DFT results

Crystal & Space group & Functional & Result \\
\hline
molybdenum aluminum selenide Mo4AlSe8 & #216 & DFT-PBEsol & cell volume 1037 Å³; number of formula units Z 4 \\
Ca-Pd-Ag compound CaPdAg & #74 & PET-OMat-S (machine-learned potential) & unit cell volume 249.2 Å³; number of formula units Z 4; volume per atom 20.77 Å³ \\
zirconium nickel gallium antimonide Zr2Ni2GaSb & #122 & r2SCAN+rVV10 & unit cell volume (24 atoms) 428.2 Å³ \\
Li5Zn4Ta7O24 & R3 & DFT-r2SCAN & cell volume (hexagonal axes) 1284 Å³; number of formula units Z 3 \\
lanthanum gadolinium selenide La6GdSe8 & #225 & DFT-PBEsol & cell volume V (60 atoms) 1721 Å³ \\
MgGaAlS3Te & #1 & PET-OMAD-S+D3(BJ) (machine-learned potential) & volume of the conventional unit cell 161.1 Å³; number of atoms in the cell 7 \\
titanium rhodium silicide TiRhSi & #194 & r2SCAN+D3(BJ) & volume of the conventional unit cell 82.29 Å³; number of formula units Z 2 \\
Sr-Ag-Zn compound Sr5AgZn4 & #123 & SevenNet-l3i5 (machine-learned potential) & unit cell volume 304.7 Å³; number of atoms in the cell 10; volume per atom 30.47 Å³ \\
Ba-Au-Bi compound BaAuBi & #216 & DFT-PBE & unit cell volume (12 atoms) 411.8 Å³; volume per atom 34.32 Å³ \\
Cu2CdSnTe2S2 & #42 & DFT-PBEsol & cell volume V 795.9 Å³; number of formula units Z 4 \\
lead zinc selenide PbZnSe2 & #160 & DFT-PBE & unit cell volume (hexagonal axes) 378.6 Å³; number of atoms in the cell 12 \\
Cu2ZnCl4 & P-42m & GFN1-xTB (tight binding) & cell volume 161.4 Å³; number of atoms in the cell 7 \\
thallium mercury palladium chloride Tl2Hg2PdCl8 & #12 & r2SCAN+rVV10 & unit cell volume 678.6 Å³; number of atoms in the cell 26 \\
lead magnesium oxide PbMg2O4 & #55 & DFT-r2SCAN & unit cell volume 160.2 Å³; number of atoms in the cell 14 \\
CrGa2 & C2/c & DFT-r2SCAN & cell volume 181.8 Å³; number of formula units Z 4 \\
In2Al2PSb3 & #156 & optB88-vdW & conventional cell volume 244.1 Å³; number of formula units Z 1 \\
Cd3S2Se & #8 & DFT (LDA) & volume of the conventional unit cell 610.1 Å³; number of atoms in the cell 24; volume per atom 25.42 Å³ \\
ordered In0.5Ga1.5O3 & #8 & SevenNet-0 (machine-learned potential) & conventional cell volume 237.9 Å³; number of atoms in the cell 20 \\
indium monotelluride-I & - & N12 & unit cell volume (Z = 8) 500.9 Å³ \\
W2MoNi & P4/mmm & WC & cell volume (4 atoms) 57.43 Å³ \\
Si2P3 & Imm2 & DFT-r2SCAN & cell volume 200.4 Å³; number of atoms in the cell 10 \\
scandium zirconium iron silicide ScZrFeSi2 & #12 & r2SCAN+rVV10 & unit cell volume (Z = 4) 316.6 Å³; volume per atom 15.83 Å³ \\
barium cobalt manganese oxide Ba3CoMnO6 & #167 & PBE+U & unit cell volume (hexagonal axes, Z = 6) 982.7 Å³ \\
MnPd8Al2 & C2/m & DFT-r2SCAN & volume of the unit cell (22 atoms) 322.7 Å³; volume per atom 14.67 Å³ \\
Cu2InScO4 & P-3m1 & PET-OMat-S (machine-learned potential) & volume of the unit cell (Z = 1) 109.1 Å³ \\
Hf3Os2RhP3 & Amm2 & DFT-r2SCAN & unit cell volume (Z = 2) 270.4 Å³ \\
fcc nickel & - & LAK & unit cell volume (4 atoms) 44.62 Å³ \\
Fr2O & Fm-3m & r2SCAN+rVV10 & volume of the unit cell 398.0 Å³; number of formula units Z 4; volume per atom 33.17 Å³ \\
TaMoSe2Te2 & #156 & rev-vdW-DF2 & cell volume 142.4 Å³; number of formula units Z 1 \\
ordered GaAs0.4Sb0.6 & #119 & GAM & cell volume V 575.4 Å³; number of atoms in the cell 20 \\
Ba-In compound BaIn & #2 & DFT-r2SCAN & volume of the unit cell (Z = 4) 308.3 Å³; volume per atom 38.53 Å³ \\
HgIn2S4 (mercury indium sulfide) & #227 & r2SCAN+rVV10 & conventional cell volume (Z = 8) 1293 Å³ \\